{"formula": "fcc Al(100)/tetragonal AlInP2(001) [zincblende (100)], lattice match 4", "xc": "r2SCAN+rVV10", "shortest nearest-neighbor distance across the interface [Å]": 2.53, "interface dipole barrier [eV]": 0.179}
{"formula": "orthorhombic Ta5B6(010)/cubic CoSi2(111)", "xc": "r2SCAN+rVV10", "shortest nearest-neighbor distance across the interface [Å]": 2.02}
{"formula": "rhombohedral Ti8C5(01-12)/tetragonal CdSnAs2(100)", "xc": "r2SCAN+rVV10", "shortest nearest-neighbor distance across the interface [Å]": 2.40, "interface dipole barrier [eV]": -0.62}
{"formula": "cubic ThN(100)/cubic MgAl2O4(100)", "xc": "r2SCAN+rVV10", "shortest nearest-neighbor distance across the interface [Å]": 1.97}
{"formula": "hexagonal Ti2GaC(0001)/trigonal Mg4Ta2O9(0001)", "xc": "r2SCAN+rVV10", "shortest nearest-neighbor distance across the interface [Å]": 2.05, "interface dipole barrier [eV]": 3.85}
{"formula": "orthorhombic Ag3Sn(021)/cubic Ba2MgWO6(111)", "xc": "r2SCAN+rVV10", "shortest nearest-neighbor distance across the interface [Å]": 2.16, "interface dipole barrier [eV]": 2.28}
{"formula": "cuprite Cu2O(111)/cubic Si(111)", "xc": "r2SCAN+rVV10", "shortest nearest-neighbor distance across the interface [Å]": 1.67}
{"formula": "Fm-3m TiC(100) on I-42d CuBSe2(110)", "xc": "r2SCAN+rVV10", "shortest nearest-neighbor distance across the interface [Å]": 1.95, "interface dipole barrier [eV]": -0.44}
{"formula": "hexagonal TaB2(0001)/hexagonal WS2(0001)", "xc": "r2SCAN+rVV10", "shortest nearest-neighbor distance across the interface [Å]": 2.50, "interface dipole barrier [eV]": 0.161}
{"formula": "rock-salt GdSb(100)/cubic PbTe(100)", "xc": "r2SCAN+rVV10", "shortest nearest-neighbor distance across the interface [Å]": 3.09}
{"formula": "P63/mcm Sc5Si3(0001) on R-3c Al2O3(0001)", "xc": "r2SCAN+rVV10", "shortest nearest-neighbor distance across the interface [Å]": 2.19, "interface dipole barrier [eV]": -0.19}
{"formula": "trigonal Ti2O(01-11)/double perovskite Ca3WO6(001)", "xc": "r2SCAN+rVV10", "shortest nearest-neighbor distance across the interface [Å]": 1.84, "interface dipole barrier [eV]": 0.590}
{"formula": "rock-salt ErAs(100)/cubic GaP(100)", "xc": "r2SCAN+rVV10", "shortest nearest-neighbor distance across the interface [Å]": 2.46, "interface dipole barrier [eV]": -0.54}
{"formula": "cubic RhSi(110)/tetragonal AlGaAs2(112) [zincblende (110)]", "xc": "r2SCAN+rVV10", "shortest nearest-neighbor distance across the interface [Å]": 2.35, "interface dipole barrier [eV]": 0.45}
{"formula": "fcc Pt(110)/tetragonal PbTiO3(100)", "xc": "r2SCAN+rVV10", "shortest nearest-neighbor distance across the interface [Å]": 2.10, "interface dipole barrier [eV]": 1.20}
{"formula": "hexagonal NiSb(0001)/orthorhombic AuSn4(001)", "xc": "r2SCAN+rVV10", "shortest nearest-neighbor distance across the interface [Å]": 2.46}